Simulation summary

We ran DFT-r2SCAN on InYZr2 (Cmcm, No. 63) and found that its absorption of a small sphere in water (400 to 700 nm) is 19 μm²/μm³ and its absorption of a small sphere in water (700 to 1350 nm) is 5.5 μm²/μm³.
We ran r2SCAN+rVV10 shifted to the HSE06 gap on C18H16ClN3O2 (P-1, No. 2) and found that its refractive index at 589 nm (at 23° from a) is 1.69, its refractive index at 589 nm (at 38° from b) is 1.77 and its refractive index at 589 nm (at 23° from c) is 2.01.
When Pu3Sb (Pm-3m, No. 221) is calculated with r2SCAN+rVV10, the electrons per atom (filled shells, Pu 6d) is 2.1, the band centre from the Fermi level (filled shells, Pu 6d) is -2.42 eV, the electrons per atom (filled shells, Pu 5f) is 5.5, the band centre from the Fermi level (filled shells, Pu 5f) is -1.17 eV, the electrons per atom (filled shells, Sb 5s) is 1.2 and the band centre from the Fermi level (filled shells, Sb 5s) is -9.98 eV.
We ran DFT-r2SCAN on F2O (Pnma, No. 62) (pressure: 8 GPa) and found that its calculated band gap is 2.78 eV.
When Br7CsTi2 (P2_1/m, No. 11) is calculated with r2SCAN+U+rVV10, the nearest neighbours (Ti–Br) is 2.43 Å and the nearest neighbours (Cs–Br) is 3.75 Å.
When Cl_O in C2O4Zn (P2_1/c, No. 14) (4e site (0.2, 0.2, 0.82)) is calculated with r2SCAN with HSE06 band edges, the unpaired electrons (charge +1) is 0.00, the unpaired electrons (charge 0) is 1 and the unpaired electrons (charge -1) is 0.00.
When Bi2CNi4 (I4/mmm, No. 139) is calculated with DFT-r2SCAN, the electrons per atom (filled shells, Bi 6p) is 3.3 and the band centre from the Fermi level (filled shells, Bi 6p) is -3.74 eV.
We ran optB86b-vdW on CoNi2Pt (I4/mmm, No. 139) and found that its calculated band gap is 0.00 eV.
When As2InTe2Y3 (P6_3/mmc, No. 194) is calculated with DFT-r2SCAN, the mean surface energy of the equilibrium shape is 0.31 J/m², the share of the equilibrium shape on its main form of face is 71 %, the flatness of the equilibrium shape is 5.17, the elongation of the equilibrium shape is 1 and the formation energy of a 5 nm particle is -1.360 eV per atom.
When the Mg_In-W_In associate in c-In2O3 is calculated with DFT-HSE06, the binding energy (positive if they attract) (Mg_In(-1) + W_In(+3) → Mg_In–W_In(+2)) is 1.27 eV.
When La2Ga3Si (Pmm2) is calculated with DFT-r2SCAN, the bulk modulus is 79 GPa.
We ran HISS on AlCa2Si (Amm2, No. 38) and found that its calculated band gap is 0.00 eV.
When MgCd2ZnTe4 (R3m) (R3m order with 20% unlike pairs) is calculated with GAM (remark: doubtful: it includes the strain energy of another functional's geometry), the energy relative to the R3m order with 40% unlike pairs is 1.123 meV/atom.
When TiN(100)/Nb(100) is calculated with r2SCAN+rVV10, the work of separation is 2.78 J/m², the shortest distance across is 2.23 Å and the contact potential is -0.801 eV.
When Ca2O6TiZr (P2_1/c, No. 14) is calculated with DFT-r2SCAN, the highest phonon frequency is 789 cm-1, the mean phonon frequency is 335 cm-1, the Debye temperature of the mean phonon frequency is 643 K, the widest phonon gap is 192 cm-1, the zero point energy is 62.3 meV/atom and the isochoric specific heat at 298 K is 0.626 J/(g K).
When hexagonal close-packed Ru (uniaxially strained by -1.5% along [0001]) is calculated with DFT-r2SCAN, the lowest optical phonon at the zone centre (negative if imaginary) is 204.1 cm⁻¹.